DFT results

compound & space group & method & result \\
\hline
TiCoAs & Pnma & PBEsol & volume of the conventional unit cell 156.8 Å³; number of formula units Z 4; volume per atom 13.06 Å³ \\
Sr2AlNbO6 & I4/m & PBEsol & volume of the conventional unit cell (Z = 2) 234.0 Å³; volume per atom 11.70 Å³ \\